DFT results

Task: estimate the DFT-HSE06 result for RbSn (I41/acd).
Answer: calculated electronic band gap 1.2 eV

Q: What does DFT-HSE06 give for ScPtPdIn (F-43m)?
A: The calculated electronic band gap is 0.0 eV.

Q: What does DFT-HSE06 give for C6H12F6N2OSi (P21)?
A: The calculated electronic band gap is 5.8 eV.

Q: What does DFT-PBEsol give for Ti3Ni3PtAs4 (Cm)?
A: The calculated electronic band gap is 0.7 eV.